Task: estimate the a fit to the RPA's screening (on r2SCAN's bands) result for TlSrHfTaO6 in P4/nmm.
Answer: screening wave vector 1.40 Å⁻¹

Q: What does r2SCAN+rVV10 shifted to the HSE06 gap give for ZrSnO3 in R-3?
A: The energy at which direct absorption first reaches 1 per micrometre is 3.80 eV, the calculated optical absorption onset relative to E_g is 0.86 eV, the energy at which direct absorption first reaches 10 per micrometre is 3.96 eV, the direct absorption coefficient at 589 nm is 0.00 per μm and the maximum theoretical PV efficiency for a 0.5-micrometer-thick absorber (direct absorption only) is 0.2 %.

Q: What does optB88-vdW give for NiSi2 in Fm-3m?
A: The softest optical mode frequency at q = 0 (negative if unstable) is 284.2 1/cm.

Q: What does r2SCAN meta-GGA give for Cs2KMoOF5 in I4mm?
A: The cell volume per atom is 19.3 Å3/atom.

Q: What does r2SCAN with HSE06's shift give for Te0.87Ge0.13 glass (remark: a learned potential made the glass)?
A: The n(1550 nm) is 4.818.

Q: What does r2SCAN meta-GGA give for Al5Ga3P6Sb2 in Cm?
A: The m_h* (harmonic average over directions) is 0.271 m0.

Q: What does r2SCAN meta-GGA give for Sr2Pt3AgIn4 in P-4m2?
A: The imaginary dielectric function ε_2 (interband only) at 3 eV is 6.3 and the imaginary dielectric function ε_2 (interband only) at 5 eV is 5.0.

Q: What does r2SCAN meta-GGA give for Ag5Cu2 in R-3m?
A: The formation enthalpy is 0.08 eV/atom.